Calculated properties

Within r2SCAN, hexagonal GaP is found to have a hole Frohlich coupling of 0.222, a hole polaron binding of 11 meV, a hole polaron mass of 0.61 m_e and a mean longitudinal polar phonon of 49 meV.

Within r2SCAN, Ba2PdP2O8 (C2/m, #12) is found to have a hole Frohlich coupling of 10.4 and a mean longitudinal polar phonon of 46 meV.

Within r2SCAN, ZnGeAsP (Cc, #9) is found to have a hole Frohlich coupling of 0.101, a hole polaron binding of 3.9 meV and a mean longitudinal polar phonon of 39 meV.

Within r2SCAN+rVV10 and r2SCAN, SmKGeSe4 (P2_1, #4) is found to have a hole Frohlich coupling of 2.18, a hole polaron binding of 47 meV, a hole polaron mass of 1.3 m_e and a mean longitudinal polar phonon of 21 meV.

Within r2SCAN+rVV10 and r2SCAN, Ba6Te2Se3S (C2/m, #12) is found to have a hole Frohlich coupling of 2.49, a hole polaron binding of 54 meV, a hole polaron mass of 1.0 m_e and a mean longitudinal polar phonon of 21 meV.